Simulation summary

Al2 S2 Se2 Zn1 (No. 111) by SevenNet-l3i5 (machine-learned potential) -> unit cell volume (14 atoms) 319.5 Å³
CaI2 (P-62m) by PET-MAD-S 1.6 (machine-learned potential) -> unit cell volume 313.9 Å³, number of formula units Z 3
Br6 Sr1 Tl1 U1 (No. 163) by r2SCAN+U -> unit cell volume 726.5 Å³, number of atoms in the cell 18
Cu2 Pb1 S2 Se1 (No. 9) by HSE -> unit cell volume (24 atoms) 533.0 Å³
Mo1 O5 Zn3 (No. 1) by r²SCAN -> unit cell volume (Z = 5) 518.9 Å³, volume per atom 11.53 Å³
SiO2 (Pna21) by non-SCC DFTB (tight binding) -> unit cell volume 167.2 Å³, number of atoms in the cell 12
Al1 Cu1 Ga3 Ni3 (No. 146) by r²SCAN -> unit cell volume (hexagonal axes) 297.6 Å³, number of atoms in the cell 24
Sr2HfZrO6 (Pmm2) by GGA-PBEsol -> unit cell volume 140.2 Å³, number of formula units Z 1
Ba3 Ge3 Pb2 Sn1 Sr3 (No. 5) by HSE -> unit cell volume 838.8 Å³, number of formula units Z 2
Al1 In1 N2 Sc4 (No. 187) by r²SCAN -> unit cell volume (8 atoms) 133.1 Å³, volume per atom 16.64 Å³
C1 Ge1 Si2 (No. 186) by PET-OMAD-S (machine-learned potential) -> unit cell volume 120.1 Å³, number of formula units Z 2
Zr2Ir2Cu (C2/c) by r²SCAN -> unit cell volume (20 atoms) 341.4 Å³
Na2 Nb1 O6 Ta1 (No. 146) by MACE-MPA-0 (machine-learned potential) -> unit cell volume (hexagonal axes) 372.2 Å³, number of formula units Z 3
Se3 Ta1 Te1 W1 (No. 156) by DFT-LDA -> unit cell volume (6 atoms) 128.4 Å³
Cd2 S1 Te1 (No. 8) by Stillinger-Weber (force field) -> unit cell volume 697.4 Å³, number of atoms in the cell 24
Pt1 S1 Se3 Sn1 (No. 12) by rev-vdW-DF2 -> unit cell volume 547.1 Å³, number of atoms in the cell 24